First-principles data

When FeNbTe3 in P21/m is calculated with r2SCAN+rVV10, the square root of the per-axis mean-square displacement (MSD) of Fe at 298 K is 0.101 Å, the square root of the per-axis mean-square displacement (MSD) of Nb at 298 K is 0.089 Å and the square root of the per-axis mean-square displacement (MSD) of Te at 298 K is 0.097 Å.

When Ag1 Ni1 S4 Sn1 in #74 is calculated with r2SCAN, the ρλ product along the least favorable axis is 79.6 ×10⁻¹⁶ Ω m² and the spin polarization P of the electric current is 100 %.

We ran HSE06 on Br6 I1 S1 Ti3 in #156 and found that its theoretical Eg (1L) is 2.13 eV.

We ran r2SCAN on Nb4Ge3 in P-31m and found that its theoretical density is 8.41 g/cm³, its energy relative to the most stable decomposition products is 26 meV atom⁻¹, its cohesive energy per atom is 5.83 eV per atom and its DOS(EF) is 0.37 per eV per atom.

We ran r2SCAN on Au1 La3 Mg3 Pt2 in #189 and found that its g(EF) is 0.74 per eV per atom.

We ran HSE06 on La4 N2 O3 in #12 (+2.4% biaxial strain parallel to (001)) and found that its theoretical minimum direct energy gap is 2.923 eV, its strain energy is 9.338 meV atom⁻¹ and its average in-plane stress (σxx + σyy)/2 (tensile > 0) is 3.253 GPa.

When a F substitutional on O in La4 O7 Se3 Si2 in #141 (32i site at (0.12, 0.11, 0.04), under the growth conditions most favorable for the defect) is calculated with r2SCAN with HSE06 band edges, the formation energy (charge +1, Fermi level at VBM) is -0.60 eV, the formation energy (charge 0, Fermi level at VBM) is 2.37 eV and the formation energy (charge -1, Fermi level at VBM) is 4.53 eV.

We ran r2SCAN with HSE06 band edges on a Fe substitutional on Mg in orthorhombic MgSiN2 and found that its photoluminescence linewidth at 300 K for recombination of a conduction-band electron with the defect in charge state +1 is 0.57 eV.

When Au1 Cd1 Cs1 S2 (010) in #67 (outermost layer a half-occupied layer of Cs, subsurface S) is calculated with r2SCAN+rVV10, the outward relaxation of surface Cs atoms relative to the slab center is -0.43 Å.

We ran r2SCAN on a defect pair of a Si substitutional on La and interstitial O in hexagonal La2O3 (remark: the host may rearrange around O_i(+2)) and found that its pairing energy for (Si_La-O_i)^••• from Si_La^• + O_i^•• (positive means attraction) is 0.07 eV.

We ran r2SCAN on Ge2 S3 Se1 Sn2 in #8 (remark: doubtful: it relaxed to a cell whose proportions differ from the given one's by over 8%) and found that its frequency of the lowest Γ-point optical mode (negative values denote imaginary frequencies) is 57.05 cm^-1.

We ran r2SCAN+rVV10 on amorphous Sn56Mg23Zn16W5 oxide (remark: a learned potential made the glass) and found that its minimum thermal conductivity at 300 K (Cahill-Pohl model) is 0.98 W/(m·K), its high-temperature amorphous limit of thermal conductivity (Cahill–Pohl) is 1.1 W/(m·K), its speed of sound (longitudinal) is 5.26 km s⁻¹ and its transverse elastic wave velocity is 2.72 km s⁻¹.

We ran r2SCAN with HSE06 band edges on a C substitutional on P in P1 Rh1 Sb1 in #14 (Δμ at the growth limit of lowest defect ΔHf) and found that its defect formation energy with EF halfway between the VBM and CBM is 3.39 eV.

When B2 Ir1 La1 Ru1 in #119 is calculated with r2SCAN, the reflectance at 450 nm is 42 %, the reflectance at 550 nm is 42 %, the reflectance at 633 nm is 41 % and the reflectance at 650 nm is 40 %.

We ran r2SCAN+rVV10 on ordered Cs0.8K0.2I in #139 and found that its mean Bader charge on cesium atoms is 0.81 e, its mean Bader charge on potassium atoms is 0.86 e and its mean Bader charge on iodine atoms is -0.82 e.

When KGaSnSe4 in I222 is calculated with PBE0, the unit cell dimension a is 6.478 Å, the lattice parameter b is 8.469 Å and the lattice parameter c is 8.406 Å.

We ran PBEsol on Ti3HfCN3 in Pm-3m and found that its electronic density of states near the Fermi level (within about 0.4 eV) is 0.369 states/eV per atom.

We ran r2SCAN on Cs2 N5 O15 Pt1 in #154 and found that its convex hull distance ΔE_hull is 2 meV atom⁻¹, its cohesive energy per atom is 3.82 eV per atom, its theoretical density is 3.48 g/cm³ and its DFT+SOC formation energy is -0.617 eV per atom.

When Ga9 Rh3 Sc2 in #15 is calculated with r2SCAN, the theoretical density is 7.74 g/cm³, the energy relative to the most stable decomposition products is -37 meV atom⁻¹, the cohesive energy per atom is 4.27 eV per atom and the DOS(EF) is 0.31 per eV per atom.

When Ga1 Mg1 Rh1 Sc1 in #216 is calculated with r2SCAN, the N_3d(EF) of Sc in states/(eV·Sc atom) is 0.67, the N_4d(EF) of Rh in states/(eV·Rh atom) is 0.53, the N_4s(EF) of Ga in states/(eV·Ga atom) is 0.067 and the N_4p(EF) of Ga in states/(eV·Ga atom) is 0.38.

When Rh6 Sc1 Zr1 in #123 is calculated with WC, the electronic density of states near the Fermi level (within about 0.2 eV) is 0.964 states/eV per atom.

When C18H18AuN6NaO2S6 in #2 is calculated with r2SCAN+rVV10, the exfoliation energy E_exf with the layer frozen at its bulk geometry is 16.6 meV/Å^2, the interlayer d-spacing of the bulk is 8.17 Å and the closest atomic contact between neighboring layers is 2.67 Å.

When Ag1 Al1 Ge1 Te4 in #82 is calculated with r2SCAN+rVV10, the Te c-axis RMS displacement at 298 K is 0.119 Å and the root mean square atomic displacement (Te, ⊥ c, 298 K) is 0.121 Å.

We ran r2SCAN on Au1 Ca4 In1 in #15 and found that its L* is 85, its CIELAB a* is 0.00, its CIELAB yellow-blue coordinate b* is 7 and its CIELAB chroma is 7.